{"compound": "CaF2", "space_group": "Fm-3m", "system": "interstitial F", "method": "r²SCAN with HSE06 band edges", "trap level E_t − E_v (+/0) [eV]": 0.81, "trap depth E_c − E_t (+/0) [eV]": 8.64, "trap level E_t − E_v (0/-) [eV]": 2.04, "trap depth E_c − E_t (0/-) [eV]": 7.41}
{"compound": "MgCoBO4", "space_group": "Pnma", "system": "Al on Mg's site", "method": "HSE06 hybrid DFT", "trap level E_t − E_v (+/0) [eV]": 3.21, "trap depth E_c − E_t (+/0) [eV]": 1.19}
{"compound": "SbO(AsO4)", "space_group": "P2_12_12_1, no. 19", "system": "N_O defect, crystallographic site 4a located at 0.19, 0.02, 0.81", "method": "r²SCAN with HSE06 band edges", "remark": "further charges may be stable", "trap level E_t − E_v (0/-) [eV]": 2.71, "trap depth E_c − E_t (0/-) [eV]": 1.26}
{"compound": "Ti2Pt2SnSi", "space_group": "Pm, no. 6", "system": "Vac_Si defect, crystallographic site 1a located at 0.25, 0, 0.24", "method": "HSE06 hybrid DFT", "trap level E_t − E_v (2+/+) [eV]": 0.19, "trap depth E_c − E_t (2+/+) [eV]": 1.24, "trap level E_t − E_v (+/0) [eV]": 0.31, "trap depth E_c − E_t (+/0) [eV]": 1.12, "trap level E_t − E_v (0/-) [eV]": 0.63, "trap depth E_c − E_t (0/-) [eV]": 0.80}
{"compound": "Cu2MgSiSeS3", "space_group": "Cm, no. 8", "system": "Vac_Mg defect", "method": "DD-RSH-CAM", "trap level E_t − E_v (0/-) [eV]": 1.22, "trap depth E_c − E_t (0/-) [eV]": 2.15, "trap level E_t − E_v (-/2-) [eV]": 1.41, "trap depth E_c − E_t (-/2-) [eV]": 1.95}
{"compound": "monoclinic HfO2", "space_group": "P2_1/c, no. 14", "system": "Ti_Hf–Lu_Hf pair", "method": "PBE0", "trap level E_t − E_v (2+/+) [eV]": 0.54, "trap level E_t − E_v (+/0) [eV]": 0.69, "trap level E_t − E_v (0/-) [eV]": 0.88, "trap level E_t − E_v (-/2-) [eV]": 4.44, "trap level E_t − E_v (2-/3-) [eV]": 5.93}
{"compound": "ordered Hf0.5Zr0.5O2", "space_group": "Pc, no. 7", "system": "Vac_O–Vac_Hf pair, ordered alloy", "method": "r2SCAN meta-GGA", "remark": "the host may rearrange around v_Hf–v_O(+2); a lower state of v_Hf–v_O(+2) may be missing; the host may rearrange around v_Hf–v_O(+1)", "trap level E_t − E_v (2+/+) [eV]": 0.46}
{"compound": "As2Se2S", "space_group": "C2/m, no. 12", "system": "H_i defect", "method": "DD-RSH-CAM", "trap level E_t − E_v (+/-) [eV]": 0.92, "trap depth E_c − E_t (+/-) [eV]": 0.11}